DFT results

HSE03 predicts that Ba3Sr in I4/mmm has a cell volume V of 522.2 Å³, a number of formula units Z of 2 and a volume per atom of 65.27 Å³.
r2SCAN predicts that scheelite lanthanum orthoniobate has a volume of the conventional unit cell (Z = 4) of 338.8 Å³ and a volume per atom of 14.12 Å³.
PET-OMAD-S (machine-learned potential) gives Pb5Sn5S6Te4 in Cm a cell volume (40 atoms) of 1115 Å³.
r²SCAN+rVV10 predicts that Ti(PO4)Cl in P4/nmm has a unit cell volume of 201.7 Å³ and a number of atoms in the cell of 14.
PET-OMAD-S (machine-learned potential) gives Cs4IBr3 in Im-3m a volume of the conventional unit cell of 642.8 Å³ and a number of formula units Z of 2.
HSE06+D3 predicts that Zr3TiSe8 in R-3m has a cell volume (hexagonal axes, 36 atoms) of 931.6 Å³.
r²SCAN+U gives Cs3CoBr5 in I4/mcm a unit cell volume (Z = 4) of 1430 Å³ and a volume per atom of 39.72 Å³.
RPBE predicts that Ba2TbNbO6 in I4/m has a volume of the conventional unit cell of 318.0 Å³ and a number of formula units Z of 2.
r2SCAN gives SnPtO4 in Fdd2 a unit cell volume (Z = 8) of 554.3 Å³.
PBE predicts that CaMn4Al8 in I4/mmm has a unit cell volume of 397.5 Å³, a number of formula units Z of 2 and a volume per atom of 15.29 Å³.
r2SCAN predicts that Sc4MgAg2Zn in R-3m has a volume of the conventional unit cell (hexagonal axes) of 486.5 Å³, a number of atoms in the cell of 24 and a volume per atom of 20.27 Å³.
r2SCAN gives Sc5Sb4Se in Immm a volume of the unit cell (20 atoms) of 489.0 Å³.
r²SCAN+rVV10 predicts that kyawthuite (bismuth antimonate) has a volume of the conventional unit cell of 310.1 Å³ and a number of atoms in the cell of 24.
r²SCAN+rVV10 predicts that La3SnO in Pm-3m has a unit cell volume (5 atoms) of 127.7 Å³.
r2SCAN predicts that LaRh3Ga2 in P6/mmm has a cell volume V of 104.9 Å³, a number of atoms in the cell of 6 and a volume per atom of 17.49 Å³.
MACE-MPA-0 (machine-learned potential) gives PdCo3 in P-6m2 a unit cell volume of 48.79 Å³, a number of formula units Z of 1 and a volume per atom of 12.20 Å³.
r2SCAN gives WMo in P42/mmc a unit cell volume of 128.2 Å³, a number of atoms in the cell of 8 and a volume per atom of 16.02 Å³.
rMS-RPBEl predicts that Sr2AgSb in R-3m has a unit cell volume (hexagonal axes, Z = 3) of 388.2 Å³.
PBEsol gives Ni5S5O3 in Cm a unit cell volume (Z = 2) of 332.8 Å³.
r2SCAN gives NdCrOTe in P4/nmm a cell volume V of 166.6 Å³, a number of atoms in the cell of 8 and a volume per atom of 20.82 Å³.
PET-OMAD-S (machine-learned potential) gives Sn3C2Ge in P3m1 a unit cell volume of 234.7 Å³ and a number of formula units Z of 2.
MACE-MPA-0 (machine-learned potential) gives TaNb2Mo2W6 in Cm a volume of the unit cell of 363.3 Å³ and a number of formula units Z of 2.
r2SCAN predicts that LuCrB4 in Pbam has a cell volume V (Z = 4) of 225.8 Å³.
r2SCAN predicts that wurtzite CdSe in P63mc has a volume of the unit cell of 115.5 Å³ and a number of atoms in the cell of 4.